With r²SCAN, we obtain for Y2Cu3 (Cmcm) a reflectance dip wavelength of 450 nm and a reflectance at the local minimum of the reflection spectrum of 41 %.
Calculations on CaMn2Si2 (I4/mmm) with r²SCAN yield a reflectance dip wavelength of 400 nm and a reflectance at the local minimum of the reflection spectrum of 41 %.